First-principles data

Crystal	Space group	Method	Remark	Result
monoclinic Ga5Ge2Bi	C2/m	r2SCAN	-	total magnetic moment per formula unit 0.00 μB
Ir2CuAl	Fm-3m	r2SCAN	-	magnetic moment 0.00 μB per formula unit
tetragonal U3Si	-	SCAN	-	total spin moment per formula unit 0.00 μB
orthorhombic Co3CuAl4	Pmmm	vdW-DF-cx	another spin order may be lower	net magnetic moment per f.u. 0.57 μ_B